First-principles data

According to r2SCAN+U, MgCoO2 [#11] has a Pugh ratio (K/G) of 1.72, a longitudinal wave speed cL of 7.94 km/s, a sound velocity vT (shear mode) of 4.54 km/s, an average acoustic velocity of 5.04 km/s, a Debye temperature θD of 709 K and a minimum lattice contribution to the thermal conductivity of 2.1 W/(m K).

At the HSE level, Ba3CaHf2O8 [P-3m1] (remark: doubtful) shows a hole effective mass (harmonic mean over directions) of 2.064 m₀.